According to DFT-r2SCAN, magnesium sulfide (Cm) has a density of 2.57 g/cm³, an energy above competing phases of 51 meV/atom and a cohesive energy of 3.96 eV/atom. As measured, MgS (Fm-3m) has a cohesive energy of 4 eV per atom (from formation heats). As measured, MgS (cubic, Fm-3m) has a density of 2.68 g/cm³ (298 K).
According to r²SCAN+U, Y2CrVO8 (F222) has a magnetic moment of 0.1 μB/atom.